{"compound": "La3Ga5SiO14", "space_group": "P3", "method": "DFT-r2SCAN", "La phonon band center [1/cm]": 130, "Ga phonon band center [1/cm]": 241, "Si phonon band center [1/cm]": 587, "O phonon band center [1/cm]": 445}
{"compound": "FePd5", "space_group": "P-62m", "method": "DFT-r2SCAN", "Fe phonon band center [1/cm]": 143, "Pd phonon band center [1/cm]": 145}